DFT results

tetragonal ThSiSe in I4/mmm, no. 139 by r2SCAN+SOC (remark: The undoped crystal's own electrons and holes change the coefficient by 10 μV/K or more up to 10²⁰ per cm³ at 300 K, up to 10²¹ at 600 K and up to 10²¹ at 900 K, and the second set's often at heavier doping and lower temperature too. Those values hang on the overlap, and on giving electrons and holes the same relaxation time. r2SCAN can close a real gap. HSE06 gives these bands no gap) -> undoped a-axis Seebeck coefficient at 600 K 33 μV K⁻¹